Calculated properties

Within r2SCAN, CaAu6In5 (space group C2/m) is found to have a states at the Fermi level of 0.38 per eV per atom. Ba2CaTe3 (space group P-3m1) (at 300 kelvin) was studied in r²SCAN+rVV10, where its frequency below which heat is carried in 100 nm grains (50%) equals 54 cm-1 and its frequency below which heat is carried in 100 nm grains (90%) equals 91 cm-1.